Simulation summary

In2AlGa2P4As (space group Cm) | PBEsol+D3(BJ) (remark: doubtful: it includes the strain energy of another functional's geometry) | ΔE_mix vs. Imm2 In2Al3P4As and Imm2 In2Ga3P4As: -1.433 meV per atom